DFT results

When trigonal K2RuCl6 (potassium hexachlororuthenate(IV)) (space group #164) is calculated with PBEsol+SOC (remark: another spin order may be lower), the net magnetic moment per formula unit is 1.98 μB.